When B1 InN is calculated with r²SCAN, the cell volume V is 101.0 Å³ and the number of formula units Z is 4.
When Zr$_3$P$_2$S$_2$ [Cmmm] is calculated with r²SCAN, the cell volume V (Z = 2) is 284.8 Å³.
We ran EAM (force field) on L12 FeNi3 [Pm-3m] and found that its conventional cell volume (Z = 1) is 41.47 Å³.
We ran GGA-PBEsol on Ga$_6$AuCa [P4/mmm] and found that its unit cell volume is 156.7 Å³ and its number of formula units Z is 1.
We ran PBE+D3(BJ) on ReTiW$_2$S$_8$ [P3m1] and found that its volume of the conventional unit cell (Z = 1) is 209.7 Å³ and its volume per atom is 17.48 Å³.
We ran r²SCAN on Ir$_5$Lu$_2$B$_4$ [Fmmm] and found that its volume of the conventional unit cell is 593.3 Å³, its number of formula units Z is 4 and its volume per atom is 13.48 Å³.
When Sc$_2$Zn$_2$O$_5$ [Cc] is calculated with r²SCAN, the unit-cell volume (36 atoms) is 418.3 Å³.
We ran r²SCAN on Ir3Ge [I4/mcm] and found that its cell volume is 229.4 Å³ and its number of formula units Z is 4.
When LiCuO [I4/mmm] is calculated with r²SCAN, the cell volume is 270.0 Å³ and the number of formula units Z is 8.
We ran r2SCAN+U on RhFeCa$_2$O$_6$ [P-1] and found that its cell volume is 226.0 Å³, its number of atoms in the cell is 20 and its volume per atom is 11.30 Å³.
When AlCu$_2$Ag$_2$ [R3m] is calculated with GGA-PBEsol, the unit-cell volume (hexagonal axes) is 215.9 Å³, the number of formula units Z is 3 and the volume per atom is 14.39 Å³.
We ran r²SCAN on Ni$_2$IrNbTa$_2$ [I4mm] and found that its volume of the conventional unit cell is 353.1 Å³ and its number of formula units Z is 4.
We ran r2SCAN+rVV10 on InZn$_2$SbN$_4$ [Pmn2$_1$] and found that its conventional cell volume is 213.8 Å³ and its number of formula units Z is 2.
We ran PET-MAD-S 1.6 (machine-learned potential) on perovskite NaSbO$_3$ [Pnma] and found that its unit cell volume is 226.0 Å³ and its number of atoms in the cell is 20.
When MoHgO$_4$ [P2/c] is calculated with r²SCAN, the unit-cell volume is 157.2 Å³ and the number of formula units Z is 2.
When BiLiCs$_2$Cl$_6$ [Fm-3m] is calculated with GGA-PBEsol, the volume of the conventional unit cell (Z = 4) is 1154 Å³.